We ran r2SCAN on tetragonal Y$_2$AgZn$_7$ (space group P-4m2) and found that its mean atoms-in-molecules (AIM) charge on Y is 1.71 e, its mean atoms-in-molecules (AIM) charge on Ag is -0.64 e and its mean atoms-in-molecules (AIM) charge on Zn is -0.40 e.
When hexagonal Mg$_{15}$Bi (space group P-6m2) is calculated with r2SCAN, the mean atoms-in-molecules (AIM) charge on Bi is -2.56 e.
We ran r2SCAN on trigonal Ta$_3$V$_8$Mo (space group P3m1) and found that its mean atoms-in-molecules (AIM) charge on Ta is 0.28 e, its mean atoms-in-molecules (AIM) charge on V is -0.04 e and its mean atoms-in-molecules (AIM) charge on Mo is -0.49 e.
We ran r2SCAN on rhombohedral Sc$_8$PTe$_3$S$_3$ (space group R-3m) and found that its mean atoms-in-molecules (AIM) charge on Sc is 1.49 e, its mean atoms-in-molecules (AIM) charge on P is -2.06 e, its mean atoms-in-molecules (AIM) charge on Te is -1.43 e and its mean atoms-in-molecules (AIM) charge on S is -1.86 e.
When triclinic C$_{22}$H$_{32}$F$_{12}$N$_8$P$_2$Pd (space group P-1) is calculated with r2SCAN+rVV10, the mean atoms-in-molecules (AIM) charge on N is -1.33 e, the mean atoms-in-molecules (AIM) charge on H is 0.08 e, the mean atoms-in-molecules (AIM) charge on Pd is 0.51 e, the mean atoms-in-molecules (AIM) charge on C is 0.43 e, the mean atoms-in-molecules (AIM) charge on P is 4.00 e and the mean atoms-in-molecules (AIM) charge on F is -0.83 e.
When tetragonal La$_2$Pt$_4$Sn$_3$Bi (space group P-4m2) is calculated with r2SCAN, the mean atoms-in-molecules (AIM) charge on La is 1.66 e, the mean atoms-in-molecules (AIM) charge on Pt is -1.27 e, the mean atoms-in-molecules (AIM) charge on Sn is 0.48 e and the mean atoms-in-molecules (AIM) charge on Bi is 0.32 e.
We ran r2SCAN on orthorhombic Mg$_5$Pd$_6$Au (space group Immm) and found that its mean atoms-in-molecules (AIM) charge on Mg is 1.59 e, its mean atoms-in-molecules (AIM) charge on Pd is -1.20 e and its mean atoms-in-molecules (AIM) charge on Au is -0.71 e.
When Sr3MgSb2O9 (space group P-3m1) is calculated with r2SCAN, the mean atoms-in-molecules (AIM) charge on Sr is 1.64 e, the mean atoms-in-molecules (AIM) charge on Mg is 1.77 e, the mean atoms-in-molecules (AIM) charge on Sb is 3.09 e and the mean atoms-in-molecules (AIM) charge on O is -1.43 e.
We ran r2SCAN+rVV10 on GdSbAt6 (space group C2) and found that its mean atoms-in-molecules (AIM) charge on Gd is 1.78 e, its mean atoms-in-molecules (AIM) charge on Sb is 0.83 e and its mean atoms-in-molecules (AIM) charge on At is -0.43 e.
When orthorhombic YSn$_2$ (space group Cmmm) is calculated with r2SCAN, the mean atoms-in-molecules (AIM) charge on Y is 1.55 e and the mean atoms-in-molecules (AIM) charge on Sn is -0.78 e.
We ran r2SCAN on KIrBeH6 (space group P312) and found that its mean atoms-in-molecules (AIM) charge on K is 0.84 e, its mean atoms-in-molecules (AIM) charge on Ir is 0.06 e, its mean atoms-in-molecules (AIM) charge on Be is 1.69 e and its mean atoms-in-molecules (AIM) charge on H is -0.43 e.
When hexagonal LaPdPt$_4$ (space group P-6m2) is calculated with r2SCAN, the mean atoms-in-molecules (AIM) charge on La is 1.79 e, the mean atoms-in-molecules (AIM) charge on Pd is -0.16 e and the mean atoms-in-molecules (AIM) charge on Pt is -0.41 e.
We ran r2SCAN on LaSc2Zn3 (space group P4/mmm) and found that its mean atoms-in-molecules (AIM) charge on La is 1.02 e, its mean atoms-in-molecules (AIM) charge on Sc is 1.44 e and its mean atoms-in-molecules (AIM) charge on Zn is -1.30 e.
When cubic TiCoRhZn (space group F-43m) is calculated with r2SCAN, the mean atoms-in-molecules (AIM) charge on Ti is 1.46 e, the mean atoms-in-molecules (AIM) charge on Co is -0.44 e, the mean atoms-in-molecules (AIM) charge on Rh is -1.16 e and the mean atoms-in-molecules (AIM) charge on Zn is 0.14 e.
We ran r2SCAN on monoclinic Sr$_2$PdCu (space group P2$_1$/m) and found that its mean atoms-in-molecules (AIM) charge on Sr is 1.27 e, its mean atoms-in-molecules (AIM) charge on Pd is -1.56 e and its mean atoms-in-molecules (AIM) charge on Cu is -0.98 e.
We ran r2SCAN on monoclinic Cu$_3$SnSe$_3$S (space group Cm) and found that its mean atoms-in-molecules (AIM) charge on Cu is 0.49 e, its mean atoms-in-molecules (AIM) charge on Sn is 1.27 e, its mean atoms-in-molecules (AIM) charge on Se is -0.64 e and its mean atoms-in-molecules (AIM) charge on S is -0.82 e.
When Sc3RhPt2 (space group Cmmm) is calculated with r2SCAN, the mean atoms-in-molecules (AIM) charge on Sc is 1.65 e, the mean atoms-in-molecules (AIM) charge on Rh is -1.48 e and the mean atoms-in-molecules (AIM) charge on Pt is -1.73 e.
We ran r2SCAN+rVV10 on orthorhombic ZnTe (space group Pmmn) and found that its mean atoms-in-molecules (AIM) charge on Zn is 0.60 e and its mean atoms-in-molecules (AIM) charge on Te is -0.60 e.
When orthorhombic ScPd$_6$Ge (space group Amm2) is calculated with r2SCAN, the mean atoms-in-molecules (AIM) charge on Sc is 1.64 e, the mean atoms-in-molecules (AIM) charge on Pd is -0.33 e and the mean atoms-in-molecules (AIM) charge on Ge is 0.36 e.
We ran r2SCAN+rVV10 on triclinic C$_{18}$H$_{32}$Cl$_2$N$_{12}$O$_4$Zn (space group P-1) and found that its mean atoms-in-molecules (AIM) charge on Zn is 1.33 e, its mean atoms-in-molecules (AIM) charge on C is 0.62 e, its mean atoms-in-molecules (AIM) charge on O is -1.24 e, its mean atoms-in-molecules (AIM) charge on N is -1.33 e, its mean atoms-in-molecules (AIM) charge on H is 0.31 e and its mean atoms-in-molecules (AIM) charge on Cl is -0.77 e.
We ran r2SCAN on Ca3Pt2 (space group R-3) and found that its mean atoms-in-molecules (AIM) charge on Ca is 1.31 e and its mean atoms-in-molecules (AIM) charge on Pt is -1.97 e.
We ran r2SCAN+rVV10 on cubic Y$_2$GeSe$_4$ (space group Fd-3m) and found that its mean atoms-in-molecules (AIM) charge on Y is 1.95 e, its mean atoms-in-molecules (AIM) charge on Ge is 0.82 e and its mean atoms-in-molecules (AIM) charge on Se is -1.18 e.
When ScCuZn2 (space group F-43m) is calculated with r2SCAN, the mean atoms-in-molecules (AIM) charge on Sc is 1.47 e, the mean atoms-in-molecules (AIM) charge on Cu is -0.72 e and the mean atoms-in-molecules (AIM) charge on Zn is -0.38 e.
We ran r2SCAN+rVV10 on RbGePo3 (space group P-1) and found that its mean atoms-in-molecules (AIM) charge on Rb is 0.78 e, its mean atoms-in-molecules (AIM) charge on Ge is 0.20 e and its mean atoms-in-molecules (AIM) charge on Po is -0.33 e.
We ran r2SCAN+U on tetragonal CsRb$_2$CrO$_4$ (space group I-42m) and found that its mean atoms-in-molecules (AIM) charge on Cs is 0.86 e, its mean atoms-in-molecules (AIM) charge on Rb is 0.85 e, its mean atoms-in-molecules (AIM) charge on Cr is 2.06 e and its mean atoms-in-molecules (AIM) charge on O is -1.16 e.
We ran r2SCAN on orthorhombic La$_3$RhGa$_2$ (space group Pnma) and found that its mean atoms-in-molecules (AIM) charge on La is 1.22 e, its mean atoms-in-molecules (AIM) charge on Rh is -1.34 e and its mean atoms-in-molecules (AIM) charge on Ga is -1.16 e.
When tetragonal ZrVPd$_6$ (space group P4/mmm) is calculated with r2SCAN, the mean atoms-in-molecules (AIM) charge on Zr is 1.81 e, the mean atoms-in-molecules (AIM) charge on V is 1.25 e and the mean atoms-in-molecules (AIM) charge on Pd is -0.51 e.
When FeAsP (space group Pmn21) is calculated with r2SCAN, the mean atoms-in-molecules (AIM) charge on Fe is 0.33 e, the mean atoms-in-molecules (AIM) charge on As is -0.10 e and the mean atoms-in-molecules (AIM) charge on P is -0.23 e.
When HfV2Fe9 (space group R-3m) is calculated with r2SCAN, the mean atoms-in-molecules (AIM) charge on Hf is 1.62 e, the mean atoms-in-molecules (AIM) charge on V is 0.88 e and the mean atoms-in-molecules (AIM) charge on Fe is -0.38 e.
When Y2AuIn (space group Amm2) is calculated with r2SCAN, the mean atoms-in-molecules (AIM) charge on Y is 1.66 e, the mean atoms-in-molecules (AIM) charge on Au is -1.91 e and the mean atoms-in-molecules (AIM) charge on In is -1.41 e.
We ran r2SCAN on Ni6SiB2 (space group Immm) and found that its mean atoms-in-molecules (AIM) charge on Ni is -0.01 e, its mean atoms-in-molecules (AIM) charge on Si is 0.54 e and its mean atoms-in-molecules (AIM) charge on B is -0.25 e.
When monoclinic Sb$_2$I$_2$F$_{11}$ (space group C2) is calculated with r2SCAN+rVV10, the mean atoms-in-molecules (AIM) charge on Sb is 3.39 e, the mean atoms-in-molecules (AIM) charge on I is 0.49 e and the mean atoms-in-molecules (AIM) charge on F is -0.71 e.